Computed values

According to DD-RSH-CAM, interstitial F in BaTe2F10 (space group C2/c) has a (+1/0) level relative to the valence band maximum of 3.86 eV, a donor ionization energy (+1/0) of 5.22 eV, an acceptor ionization energy (0/-1) of 4.22 eV and a (0/-1) level's depth below the conduction band minimum of 4.85 eV.